Simulation summary

## RuFeO4 (I4_1md, no. 109)
r2SCAN+U results
maximum on-site magnetic moment: 3.89 μ_B

## Ni3S2Br2 (P6_3mc, no. 186)
r2SCAN+rVV10 results
maximum on-site magnetic moment: 1.38 μ_B
μ0M: 0.00 T

## NbCs2Br6 (Fm-3m, no. 225)
r2SCAN+rVV10 results
maximum on-site magnetic moment: 0.70 μ_B
μ0M: 0.04 T
lowest energy among non-FM spin configurations, referenced to FM: 4 meV per magnetic atom

## MoI2Cl (Cmcm)
r2SCAN+rVV10 results
maximum on-site magnetic moment: 1.84 μ_B
μ0M: 0.00 T